Calculated properties

triclinic Bi6 Ca1 O20 V4 in P-1; HSE06; magnetic moment per formula unit: 0.00 μB
tetragonal B1 Hf5 N4 in I4/m; PBEsol; total spin moment per formula unit: 0.00 μB
orthorhombic As1 Ga1 Ni2 in Pmmn; PBEsol; magnetic moment: 0.00 μB per formula unit
cubic Co4 Hf1 In4 Ni4 Zr3 in P-43m; r2SCAN+rVV10 (remark: another spin order may be lower); total magnetic moment: 7.90 μB/formula unit
cubic Ag2 Sr1 in Fd-3m; PBE; M_tot per f.u.: 0.00 Bohr magnetons
trigonal C1 Hf1 N2 Nb2 in P-3m1; r2SCAN; total magnetic moment: 0.00 μB/formula unit
CeCl2F6 in Cm; r2SCAN+rVV10; total magnetic moment per formula unit: 0.00 μB
rhombohedral dibarium nitride (Ba2N) in R3m; r2SCAN+rVV10; magnetic moment: 0.00 μB per formula unit
monoclinic Bi2 O4 Sr1 in C2/m; r2SCAN; total spin moment: 0.00 μB/formula unit
triclinic copper metavanadate (CuV2O6) in P-1; PBEsol+SOC; total spin moment per formula unit: 1.00 μB
monoclinic Ag1 Bi6 S9 in C2/m; r2SCAN+rVV10; magnetic moment: 0.00 μB/formula unit
hexagonal Co1 Ga1 U1 in P-62m; PBEsol; magnetic moment: 1.04 μB per formula unit
tetragonal Cl2 Cs1 I3 Li4 in P-4m2; r2SCAN+rVV10; magnetic moment per formula unit: 0.00 μB
orthorhombic Ag1 F10 Mn1 Ti2 in Fddd; r2SCAN (remark: another spin order may be lower); total magnetic moment: 4.00 μB/formula unit
tetragonal Ag1 Mn2 S4 Sn1 in I-4; v2-sregTM; magnetic moment per formula unit: 0.03 μB
K2ZnS2 in Ibam; r2SCAN; total spin moment per formula unit: 0.00 μB
orthorhombic Li1 Ni2 O4 Sc1 in Cmmm; r2SCAN; total spin moment: 0.00 μB/formula unit
tetragonal Ba2 Cl2 Cu3 O4 in I4/mmm; BLYP; net magnetisation: 0.78 μB per formula unit
cubic Mg2 N1 Sc6 in Fm-3m; r2SCAN; magnetic moment: 0.00 μB/formula unit
tetragonal Mn3 Pd12 Sc1 in P4/mmm; r2SCAN (remark: another spin order may be lower); magnetic moment: 14.58 μB/formula unit
Cu3Au-type Pt3Pb; r2SCAN; total spin moment: 0.00 μB per formula unit
TlAc3O6 in Cmc21; r2SCAN+rVV10; total magnetic moment per formula unit: 0.00 μB
tetragonal Cr1 Ge1 Ti1 in I4/mmm; r2SCAN; magnetic moment per formula unit: 0.00 μB
hexagonal B1 Cl3 H4 Li4 in P6_3mc; r2SCAN; total magnetic moment per formula unit: 0.00 μB
monoclinic Np1 S6 Sr2 Y1 in P2_1/c; r2SCAN+rVV10; total spin moment per formula unit: 0.00 μB
ZrTa3N6 in P1; r2SCAN; net moment: 0.00 μB/formula unit
tetragonal Ba4 Ge1 Si1 in P4/mmm; r2SCAN; total magnetic moment: 0.00 μB/formula unit
hexagonal Ac1 S1 in P-6m2; r2SCAN+rVV10; magnetic moment per formula unit: 0.00 μB
C15 LuRh2; r2SCAN+D3; net magnetic moment: 0.00 μB/formula unit
Ba2Mn2ZnAs2Te2 in P-4m2; r2SCAN+rVV10; total magnetic moment: 0.00 μB per formula unit
NaNbO3 in R3c; r2SCAN; total magnetic moment: 0.00 μB per formula unit
hexagonal Hf3 P2 Ru3 Si1 in P-62m; r2SCAN; net moment: 0.00 μB/formula unit